Calculated properties

| compound | method | electron barrier from the lower sheet into the upper [eV] |
|---|---|---|
| InSe on PdSe2 | r2SCAN+rVV10 with HSE06 band edges | -0.385 |
| phosphorene/ZrNI heterobilayer | r2SCAN+rVV10 with HSE06 band edges | 0.404 |
| MoS2 on GeS | r2SCAN+rVV10 with HSE06 band edges | -0.984 |
| ZrSSe/In2Se3-up heterobilayer | r2SCAN+rVV10 with HSE06 band edges | 0.435 |
| PtSe2 on Bi2Se3 | r2SCAN+rVV10 with HSE06 band edges | 1.26 |
| WTeSe/ZrSeS heterobilayer | r2SCAN+rVV10 with HSE06 band edges | 0.918 |
| phosphorene/GaTe heterobilayer | r2SCAN+rVV10 with HSE06 band edges | -0.239 |
| MoxW1−xS2 (x = 0.5)/BiBrTe heterobilayer | r2SCAN+rVV10 with HSE06 band edges | 0.510 |